Calculated properties

With r²SCAN+U, we obtain for trigonal InCrUO6 (No. 163) a distance to the convex hull of 42 meV atom⁻¹ and a density of 7.64 g/cm^3.

With r²SCAN+rVV10, we obtain for NpGe2F8 (C2/m) a distance to the convex hull of 87 meV atom⁻¹, a cohesive energy of 4.79 eV per atom, a density of 5.61 g/cm^3 and a DFT+SOC formation energy of -2.961 eV per atom.

Calculations on monoclinic CaV2O4 (No. 11) with r²SCAN+U yield a distance to the convex hull of 23 meV atom⁻¹ and a density of 4.08 g/cm^3.

Calculations on La6SnP4 (Cmcm) with r²SCAN+rVV10 yield a distance to the convex hull of 2 meV atom⁻¹, a cohesive energy of 5.45 eV per atom, a density of 5.40 g/cm^3 and a DFT+SOC formation energy of -1.546 eV per atom.

Calculations on NaHgCrCl6 (P-31c) with r²SCAN+U+rVV10 yield a distance to the convex hull of 26 meV atom⁻¹, a density of 3.79 g/cm^3 and a DFT+SOC formation energy of -1.325 eV per atom.

With r²SCAN, we obtain for monoclinic TlUVO6 (No. 5) a distance to the convex hull of 23 meV atom⁻¹, a cohesive energy of 5.84 eV per atom, a density of 5.88 g/cm^3 and a DFT+SOC formation energy of -2.581 eV per atom.

With r²SCAN, we obtain for tetragonal Bi2InO4Cl (No. 123) a distance to the convex hull of 8 meV atom⁻¹, a cohesive energy of 3.97 eV per atom, a density of 8.10 g/cm^3 and a DFT+SOC formation energy of -1.409 eV per atom.

Calculations on monoclinic MoO3 (No. 7) with r²SCAN+rVV10 yield a distance to the convex hull of 17 meV atom⁻¹, a cohesive energy of 5.71 eV per atom and a density of 4.62 g/cm^3. In the lab, MoO3 (Pnma) shows a density of 4.696 g/cm³ (299 K). In the lab, MoO3 (orthorhombic, Pnma) shows a cohesive energy of 2136 kJ/mol (atomization energy at 0 K).

With r²SCAN, we obtain for tetragonal CuHgF4 (No. 140) a distance to the convex hull of 0.0 meV atom⁻¹, a cohesive energy of 3.04 eV per atom, a density of 7.32 g/cm^3 and a DFT+SOC formation energy of -1.718 eV per atom.

With r²SCAN, we obtain for cubic ZrSnF6 (No. 225) a distance to the convex hull of 82 meV atom⁻¹, a cohesive energy of 5.13 eV per atom, a density of 3.13 g/cm^3 and a DFT+SOC formation energy of -3.347 eV per atom. Measurements on ZrSnF6 (phase not stated) find a density of 4.21 g/cm³ (298 K).

Calculations on tetragonal InSnO2F (No. 99) with r²SCAN+rVV10 yield a distance to the convex hull of 100 meV atom⁻¹, a cohesive energy of 4.44 eV per atom, a density of 6.22 g/cm^3 and a DFT+SOC formation energy of -1.894 eV per atom.

Calculations on tetragonal Cs2RbTaTe4 (No. 121) with r²SCAN+rVV10 yield a distance to the convex hull of 55 meV atom⁻¹, a cohesive energy of 3.56 eV per atom, a density of 4.81 g/cm^3 and a DFT+SOC formation energy of -0.964 eV per atom.

With r²SCAN+rVV10, we obtain for rhombohedral K3NpPu3Se8 (No. 166) a distance to the convex hull of 11 meV atom⁻¹, a cohesive energy of 4.48 eV per atom and a density of 5.99 g/cm^3.

With r²SCAN, we obtain for orthorhombic Eu3(BH4)3(BO3) (No. 36) a distance to the convex hull of 0.0 meV atom⁻¹, a cohesive energy of 4.16 eV per atom and a density of 3.91 g/cm^3.

With r²SCAN+U, we obtain for triclinic Tl2Np3TeO12 (No. 2) a distance to the convex hull of 48 meV atom⁻¹ and a density of 6.98 g/cm^3.

Calculations on trigonal In2HfF6 (No. 164) with r²SCAN+rVV10 yield a distance to the convex hull of 69 meV atom⁻¹, a cohesive energy of 4.99 eV per atom, a density of 5.57 g/cm^3 and a DFT+SOC formation energy of -3.058 eV per atom.

Calculations on tetragonal Tl4V3F10 (No. 139) with r²SCAN+U yield a distance to the convex hull of 12 meV atom⁻¹, a density of 7.20 g/cm^3 and a DFT+SOC formation energy of -2.475 eV per atom.

With r²SCAN+rVV10, we obtain for monoclinic Li2CeYTe4 (No. 10) a distance to the convex hull of 11 meV atom⁻¹, a cohesive energy of 4.26 eV per atom, a density of 5.28 g/cm^3 and a DFT+SOC formation energy of -1.511 eV per atom.

With r²SCAN, we obtain for tetragonal CsRb2CdH5 (No. 140) a distance to the convex hull of 0.0 meV atom⁻¹, a cohesive energy of 1.92 eV per atom and a density of 3.48 g/cm^3.

With r²SCAN, we obtain for monoclinic Na3Li2AgCl6 (No. 12) a distance to the convex hull of 17 meV atom⁻¹, a cohesive energy of 3.25 eV per atom and a density of 2.75 g/cm^3.

Calculations on monoclinic Na4PdIn3O8 (No. 12) with r²SCAN yield a distance to the convex hull of 36 meV atom⁻¹, a cohesive energy of 4.05 eV per atom and a density of 5.73 g/cm^3.

With r²SCAN+rVV10, we obtain for meridianiite (MgSO4·11H2O) a distance to the convex hull of 2 meV atom⁻¹, a cohesive energy of 3.78 eV per atom and a density of 1.57 g/cm^3.

With r²SCAN, we obtain for monoclinic Sr3MoO6 (No. 12) a distance to the convex hull of 32 meV atom⁻¹, a cohesive energy of 5.65 eV per atom and a density of 5.10 g/cm^3.

Calculations on calcite-type MnCO3 with r²SCAN+U yield a distance to the convex hull of 0.0 meV atom⁻¹ and a density of 3.70 g/cm^3. In the lab, MnCO3 (R-3c) shows a density of 3.7 g/cm³ (rhodochrosite, at STP).